Formula	Space group	Functional	Remark	Result
Cs2HgPdF6	Fm-3m	DFT (r2SCAN)	-	unit cell volume 719.6 Å³; number of formula units Z 4
triclinic V₂Zn₃O₈	P-1, no. 2	r2SCAN+U	-	volume of the conventional unit cell (13 atoms) 160.0 Å³
Ga3P2N	Cc	DFT (PBE)	-	cell volume (Z = 4) 423.8 Å³
rhombohedral GaAgBa₂	R3m, no. 160	r2SCAN+rVV10	-	unit cell volume (hexagonal axes, Z = 3) 477.2 Å³
orthorhombic CdLi₂SiO₄	Pnma, no. 62	DFT (r2SCAN)	-	cell volume V 352.6 Å³; number of atoms in the cell 32
monoclinic SnAu	P2₁/m, no. 11	rMS-RPBEl	-	unit cell volume (Z = 2) 86.95 Å³
triclinic AlGaIn₂Sb₄	P1, no. 1	DFT (PBE)	-	volume of the unit cell (16 atoms) 531.4 Å³
monoclinic Zn₄Mg₂SSe₅	Cm, no. 8	hybrid DFT (HSE06)	-	unit cell volume 565.2 Å³; number of formula units Z 2
orthorhombic CdLiSb	Pnma, no. 62	r2SCAN+rVV10	-	cell volume V 287.4 Å³; number of atoms in the cell 12
orthorhombic HMnSe₂	Cmcm, no. 63	DFT (PBEsol)	-	unit cell volume (Z = 4) 273.0 Å³
Pt3O4	Pm-3n	DFT (PBEsol)	-	cell volume V 173.5 Å³; number of formula units Z 2; volume per atom 12.39 Å³
cubic GaFeMn₂	F-43m, no. 216	DFT (r2SCAN)	doubtful	conventional cell volume (Z = 4) 201.6 Å³
tetragonal ZnMnLa₆N₂	I4/mmm, no. 139	DFT (r2SCAN)	doubtful	cell volume (20 atoms) 501.2 Å³
triclinic GaAlLi₂TeSe₃	P1, no. 1	PET-OMat-S (machine-learned potential)	-	volume of the unit cell (16 atoms) 407.2 Å³; volume per atom 25.45 Å³
rhombohedral ordered Ga₀.₂Al₀.₈N	R3m, no. 160	DFT (r2SCAN)	-	unit cell volume (hexagonal axes, 30 atoms) 318.6 Å³; volume per atom 10.62 Å³
AlTaSe4	P2/c	DFT (r2SCAN)	-	unit cell volume 273.0 Å³; number of formula units Z 2
tetragonal AgNi₂Y₃	P4/mmm, no. 123	DFT (r2SCAN)	-	volume of the unit cell 123.9 Å³; number of atoms in the cell 6
AgSbH5F	I4mm	DFT (PBEsol)	-	volume of the conventional unit cell 215.4 Å³; number of atoms in the cell 16
Cu3Ag3Al2	Pmm2	DFT (r2SCAN)	-	volume of the unit cell 115.6 Å³; number of atoms in the cell 8
tetragonal Mo₃W₂Ta	I4/mmm, no. 139	hybrid DFT (HSE06)	-	unit cell volume (24 atoms) 381.1 Å³
rhombohedral Ni₂MgSbO₆	R3, no. 146	r2SCAN+rVV10	-	unit cell volume (hexagonal axes) 304.8 Å³; number of formula units Z 3
Sc2S2Se	R-3m	PET-OMAD-S+D3(BJ) (machine-learned potential)	-	conventional cell volume (hexagonal axes) 307.4 Å³; number of formula units Z 3; volume per atom 20.50 Å³
TiMo2	I4/mmm	PET-OMAD-S (machine-learned potential)	-	unit cell volume 92.02 Å³; number of formula units Z 2
hexagonal NiMoGe	P-6m2, no. 187	DFT (r2SCAN)	-	volume of the unit cell 40.22 Å³; number of atoms in the cell 3
monoclinic NbW₂TaC₃	Cm, no. 8	DFT (PBE)	-	unit-cell volume 166.8 Å³; number of atoms in the cell 14
tetragonal VTiN₂	P4/mmm, no. 123	SCAN	-	unit-cell volume 36.13 Å³; number of atoms in the cell 4
orthorhombic Y₂LaO₄	Cmcm, no. 63	DFT (r2SCAN)	-	unit-cell volume (28 atoms) 414.7 Å³
tetragonal MgKSb	P4/nmm, no. 129	r2SCAN+rVV10	-	unit cell volume 188.3 Å³; number of formula units Z 2
Ba3Ge4	P-4m2	r2SCAN+rVV10	-	unit cell volume 214.3 Å³; number of atoms in the cell 7; volume per atom 30.62 Å³
Nd5GeSb3	P63/mcm	DFT (r2SCAN)	-	unit cell volume (18 atoms) 519.3 Å³; volume per atom 28.85 Å³
monoclinic ordered Ba₀.₂₅Sr₀.₇₅Pb	Cm, no. 8	PET-MAD-S 1.6 (machine-learned potential)	-	unit cell volume 611.0 Å³; number of atoms in the cell 16
CaMnCl5	C2/c	DFT (PBEsol)	-	volume of the conventional unit cell 702.6 Å³; number of formula units Z 4